Calculated properties

[DFT (PBEsol)] Mo₃Si₄V [Pmmm]: lowest ω_opt(Γ) (< 0 if imaginary) = -132.5 1/cm
[r2SCAN meta-GGA] Hf3C2O [C2/m]: unscreened Drude plasma energy = 4.60 eV, minimum unscreened plasma energy over polarizations = 3.88 eV, lowest-energy plasmon = 20.21 eV, plasmonic figure of merit −ε′/ε″ at 633 nm = 0.61, total solar absorptance of an opaque surface = 41 %, luminous transmittance of a 10 nm thick film = 55 %